Computed values

[DFT-r2SCAN] WFeB (tungsten iron boride) (Pnma): heat capacity at 50 K and constant volume = 9.0 J/(mol K), heat capacity at 100 K and constant volume = 27.3 J/(mol K), heat capacity at 200 K and constant volume = 49.5 J/(mol K), heat capacity at 298 K and constant volume = 60.3 J/(mol K), heat capacity at 600 K and constant volume = 70.5 J/(mol K), heat capacity at 1000 K and constant volume = 73.2 J/(mol K)
[DFT-r2SCAN] intermetallic Ba₄Pt₂Ga₃ (C2/m): distance to the convex hull = 103 meV atom⁻¹, cohesive energy = 3.75 eV/atom, DOS at EF = 0.55 per eV per atom, unenhanced Sommerfeld coefficient γ = 11.70 mJ/(mol K²), ρ_calc = 7.04 g cm⁻³, heat of formation with spin-orbit effects included = -0.626 eV/atom
[DFT-PBEsol] Ni₂PtTe₆ (nickel platinum telluride) (R-3): average linear CTE at 300 K = 11.70 10⁻⁶/K, mean Gruneisen parameter ⟨γ⟩ (300 K) = 1.181, isobaric heat capacity Cp at T = 300 K = 222.21 J/(mol K), S_298.15 = 357.57 J/(mol K)
[r²SCAN, harmonic, at constant volume] Nb₇B₄C₄ (Immm): constant-volume heat capacity at 298 K (r2SCAN, harmonic approximation) = 266 J/(mol K)
[PBEsol+DMFT at 600 K with a fixed double counting] TiMoB₂ (titanium molybdenum boride) (Amm2): DMFT magnetic-ion character of the band-edge states (lesser of the two edge values, 0 if there is no gap or a broad band defines it) = 0.00 %, electronic heat capacity coefficient by DMFT = 1.816 mJ/(mol K²)
[PBEsol+DMFT] SrPdF₅ (strontium palladium fluoride) (Immm), on the lattice of CaPdF5: electronic specific heat coefficient = 11.865 mJ/(mol K²)
[DFT-r2SCAN] intermetallic LaZnIn (P6₃/mmc): distance to the convex hull = 96 meV atom⁻¹, cohesive energy = 3.10 eV/atom, DOS at EF = 0.27 per eV per atom, unenhanced Sommerfeld coefficient γ = 1.92 mJ/(mol K²), ρ_calc = 6.99 g cm⁻³
[DFT-r2SCAN] Zr₂GaP (zirconium gallium phosphide) (P2₁/m): distance to the convex hull = 97 meV atom⁻¹, cohesive energy = 5.45 eV/atom, DOS at EF = 0.29 per eV per atom, unenhanced Sommerfeld coefficient γ = 2.76 mJ/(mol K²), ρ_calc = 6.62 g cm⁻³
[DFT-r2SCAN] intermetallic VRhIrZn (Pmm2): distance to the convex hull = 56 meV atom⁻¹, cohesive energy = 5.16 eV/atom, DOS at EF = 0.47 per eV per atom, unenhanced Sommerfeld coefficient γ = 4.40 mJ/(mol K²), ρ_calc = 12.62 g cm⁻³, heat of formation with spin-orbit effects included = -0.478 eV/atom
[DFT-r2SCAN] Ni₆SiTe₂ (I4mm): distance to the convex hull = 54 meV atom⁻¹, cohesive energy = 4.38 eV/atom, DOS at EF = 0.55 per eV per atom, unenhanced Sommerfeld coefficient γ = 11.61 mJ/(mol K²), ρ_calc = 8.31 g cm⁻³, heat of formation with spin-orbit effects included = -0.245 eV/atom
[DFT-r2SCAN] MgRh₂P (magnesium rhodium phosphide) (Pnma): distance to the convex hull = 0.0 meV atom⁻¹, cohesive energy = 4.78 eV/atom, DOS at EF = 0.37 per eV per atom, unenhanced Sommerfeld coefficient γ = 3.48 mJ/(mol K²), ρ_calc = 7.59 g cm⁻³
[DFT-r2SCAN] intermetallic Pd₃AuSn₆ (R-3m): distance to the convex hull = 3 meV atom⁻¹, cohesive energy = 3.86 eV/atom, DOS at EF = 0.34 per eV per atom, unenhanced Sommerfeld coefficient γ = 7.9 mJ/(mol K²), ρ_calc = 9.19 g cm⁻³, heat of formation with spin-orbit effects included = -0.328 eV/atom